Calculated properties

lanthanum nickel germanide La2Ni2Ge (#15)
functional: r2SCAN
La-site Vzz: 10.3 ×10²¹ V/m²
quadrupole asymmetry parameter for lanthanum: 0.70
absolute value of eQV_zz/h at the lanthanum nucleus: 51.5 MHz
highest La NQR frequency: 10.5 MHz
Ni-site Vzz: 9.19 ×10²¹ V/m²
quadrupole asymmetry parameter for nickel: 0.32

Sc-Mg-Al compound Sc2MgAl9 (#123)
functional: r2SCAN
imaginary dielectric function ε2 (interband only) at 3 eV: 19
imaginary dielectric function ε2 (interband only) at 5 eV: 6.0